DFT results

Ga5As4 in I-4m2
functional: r2SCAN+rVV10
unit cell volume: 817.2 Å³
number of formula units Z: 4

CdI2-type TiTe₂
functional: vdW-DF-cx
unit cell volume (Z = 1): 77.22 Å³

2H delafossite AlCuO₂
functional: PBE+D3(BJ)+U
unit cell volume: 79.56 Å³
number of formula units Z: 2
volume per atom: 9.945 Å³

Pd5GaBi in P4/mmm
functional: DFT (r2SCAN)
unit cell volume: 117.4 Å³
number of formula units Z: 1
volume per atom: 16.77 Å³

hexagonal W₆Ge₂P in P6̄2m, hexagonal
functional: PET-OMat-S (machine-learned potential)
unit-cell volume: 136.0 Å³
number of formula units Z: 1

rhombohedral PbSi₃CGe₃ in R3m, rhombohedral
functional: DFT (PBE)
conventional cell volume (hexagonal axes): 495.2 Å³
number of formula units Z: 3

monoclinic Rb₂SiF₂Cl₄ in C2/m, monoclinic
functional: DFT (PBEsol)
unit-cell volume (18 atoms): 443.5 Å³

monoclinic Al₆NPAs₄ in Pm, monoclinic
functional: DFT (LDA)
cell volume (Z = 1): 232.7 Å³

cubic Mg₃As₂ in Pn3̄m, cubic
functional: SCAN
cell volume: 231.9 Å³
number of formula units Z: 2
volume per atom: 23.19 Å³

cubic Zn₂PtLi in F4̄3m, cubic
functional: r2SCAN+rVV10
unit cell volume (16 atoms): 212.6 Å³
volume per atom: 13.29 Å³

tetragonal Al₃CuRhPt in I4/mmm, tetragonal
functional: DFT (r2SCAN)
unit cell volume: 324.9 Å³
number of atoms in the cell: 24
volume per atom: 13.54 Å³

hexagonal In₅Ca₄ in P6₃/mmc, hexagonal
functional: DFT (r2SCAN)
conventional cell volume (18 atoms): 539.5 Å³

PtAg3CuAl3 in P4mm
functional: DFT (PBE)
unit cell volume: 127.0 Å³
number of atoms in the cell: 8

BaCa2Ag in P4/mmm
functional: r2SCAN+SOC
cell volume V: 151.2 Å³
number of formula units Z: 1
volume per atom: 37.81 Å³

orthorhombic SnCd₂GeAs₄ in Fmm2, orthorhombic
functional: PET-OMat-S (machine-learned potential)
unit cell volume: 896.9 Å³
number of atoms in the cell: 32

cubic SnVCo₂ in Fm3̄m, cubic
functional: DFT (r2SCAN)
cell volume V: 213.3 Å³
number of formula units Z: 4

chalcopyrite MgGeAs₂
functional: DFT (LDA)
cell volume V: 383.9 Å³
number of formula units Z: 4

CoAu4Cu5 in P3m1
functional: DFT (r2SCAN)
unit-cell volume (Z = 1): 143.4 Å³

GaB4P5 in R3m
functional: DFT (r2SCAN)
volume of the conventional unit cell (hexagonal axes, Z = 3): 395.8 Å³
volume per atom: 13.19 Å³

tetragonal In₃PAs₂ in P4/mmm, tetragonal
functional: hybrid DFT (HSE06)
unit cell volume: 135.0 Å³
number of formula units Z: 1

hexagonal SiC in P6̄m2, hexagonal
functional: PET-MAD-S 1.6 (machine-learned potential)
volume of the conventional unit cell (2 atoms): 17.31 Å³

tetragonal AlCuNi₂ in I4/mmm, tetragonal
functional: rev-vdW-DF2
unit-cell volume: 91.63 Å³
number of atoms in the cell: 8

Cd3ZnSe4 in I-42m
functional: r2SCAN+rVV10
cell volume V: 428.2 Å³
number of formula units Z: 2

monoclinic AlGaIn₂AsP₃ in Cm, monoclinic
functional: GFN1-xTB (tight binding)
volume of the conventional unit cell: 379.8 Å³
number of formula units Z: 2